When valence-band holes in Hf$_{2}$TiO$_{6}$ (P4$_{2}$/mnm, No. 136) is calculated with HSE06 + spin-orbit coupling, the maximum S²σ/τ at 300 K is 5.9 ×10¹⁰ W/(m K² s), the maximum S²σ/τ at 600 K is 15 ×10¹⁰ W/(m K² s) and the maximum S²σ/τ at 900 K is 27 ×10¹⁰ W/(m K² s).
We ran HSE06 + spin-orbit coupling on conduction-band electrons in hexagonal Rb$_{3}$Bi and found that its maximum S²σ/τ at 900 K is 5.5 ×10¹⁰ W/(m K² s).
We ran HSE06 + spin-orbit coupling on valence-band holes in AgGa$_{3}$As$_{2}$Se$_{2}$ (P$\bar{4}$m2, No. 115) and found that its maximum S²σ/τ at 300 K is 8.2 ×10¹⁰ W/(m K² s), its maximum S²σ/τ at 600 K is 22 ×10¹⁰ W/(m K² s) and its maximum S²σ/τ at 900 K is 38 ×10¹⁰ W/(m K² s).
We ran r²SCAN + spin-orbit coupling on valence-band holes in LiPrGe (P$\bar{6}$2m, No. 189) (remark: The undoped crystal's own electrons and holes change the coefficient by 10 μV/K or more up to 10²⁰ per cm³ at 300 K, up to 10²⁰ at 600 K and up to 10²¹ at 900 K, and the second set's often at heavier doping and lower temperature too. Those values, of which some even have their sign reversed, hang on the overlap, and on giving electrons and holes the same relaxation time. r2SCAN can close a real gap. In the DFT code and without spin-orbit coupling, HSE06 gives these bands no gap) and found that its maximum S²σ/τ at 300 K is 14 ×10¹⁰ W/(m K² s), its maximum S²σ/τ at 600 K is 35 ×10¹⁰ W/(m K² s) and its maximum S²σ/τ at 900 K is 47 ×10¹⁰ W/(m K² s).
We ran r²SCAN + spin-orbit coupling on valence-band holes in AgZnInTe$_{3}$ (Cm, No. 8) (remark: The undoped crystal's own electrons and holes change the coefficient by 10 μV/K or more up to 10¹⁸ per cm³ at 600 K and up to 10¹⁹ at 900 K, and the second set's often at heavier doping and lower temperature too. Those values hang on the gap, and on giving electrons and holes the same relaxation time. r2SCAN usually makes a gap too narrow. HSE06 gives these bands a gap of 0.87 eV) and found that its maximum S²σ/τ at 300 K is 6.8 ×10¹⁰ W/(m K² s), its maximum S²σ/τ at 600 K is 18 ×10¹⁰ W/(m K² s) and its maximum S²σ/τ at 900 K is 29 ×10¹⁰ W/(m K² s).
We ran r²SCAN + spin-orbit coupling on valence-band holes in ordered InAs$_{0.5}$P$_{0.5}$ (I$\bar{4}$2d, No. 122) (remark: The undoped crystal's own electrons and holes change the coefficient by 10 μV/K or more up to 10¹⁸ per cm³ at 600 K and up to 10¹⁹ at 900 K, and the second set's often at heavier doping and lower temperature too. Those values hang on the gap, and on giving electrons and holes the same relaxation time. r2SCAN usually makes a gap too narrow. HSE06 gives these bands a gap of 0.88 eV) and found that its maximum S²σ/τ at 300 K is 10 ×10¹⁰ W/(m K² s), its maximum S²σ/τ at 600 K is 35 ×10¹⁰ W/(m K² s) and its maximum S²σ/τ at 900 K is 65 ×10¹⁰ W/(m K² s).
When holes in NaLiY2F8 (Cmcm) is calculated with HSE06 + spin-orbit coupling, the maximum S²σ/τ at 300 K is 8.9 ×10¹⁰ W/(m K² s), the maximum S²σ/τ at 600 K is 13 ×10¹⁰ W/(m K² s) and the maximum S²σ/τ at 900 K is 13 ×10¹⁰ W/(m K² s).
When holes in AlVMoO7 (Pnma) is calculated with r²SCAN + spin-orbit coupling, the maximum S²σ/τ at 300 K is 7.3 ×10¹⁰ W/(m K² s).
When valence-band holes in β-sodium bisulfate is calculated with HSE06 + spin-orbit coupling (remark: The holes are so heavy that they may hop rather than move in bands, which the calculation assumes), the maximum S²σ/τ at 300 K is 6.4 ×10¹⁰ W/(m K² s), the maximum S²σ/τ at 600 K is 4.7 ×10¹⁰ W/(m K² s) and the maximum S²σ/τ at 900 K is 3.6 ×10¹⁰ W/(m K² s).
We ran r²SCAN + spin-orbit coupling on valence-band holes in monoclinic Ba$_{2}$BiTaO$_{6}$ and found that its maximum S²σ/τ at 300 K is 10 ×10¹⁰ W/(m K² s), its maximum S²σ/τ at 600 K is 30 ×10¹⁰ W/(m K² s) and its maximum S²σ/τ at 900 K is 53 ×10¹⁰ W/(m K² s).
We ran HSE06 + spin-orbit coupling on electrons in LuBiO4 (C2/c) and found that its maximum S²σ/τ at 300 K is 2.4 ×10¹⁰ W/(m K² s), its maximum S²σ/τ at 600 K is 6.3 ×10¹⁰ W/(m K² s) and its maximum S²σ/τ at 900 K is 11 ×10¹⁰ W/(m K² s).
When valence-band holes in RbGeIO$_{6}$ (P312, No. 149) is calculated with r²SCAN + spin-orbit coupling (remark: The holes are so heavy that they may hop rather than move in bands, which the calculation assumes), the maximum S²σ/τ at 300 K is 9.7 ×10¹⁰ W/(m K² s), the maximum S²σ/τ at 600 K is 8.7 ×10¹⁰ W/(m K² s) and the maximum S²σ/τ at 900 K is 8.1 ×10¹⁰ W/(m K² s).